Calculated properties

Calculations on BaSrGa2H10 in Imm2 with SevenNet-l3i5 (machine-learned potential) yield a formation energy of -0.20 eV/atom. With HSEsol, we obtain for Mn$_{16}$SnGe in C2/m a calculated band gap of 0.00 eV.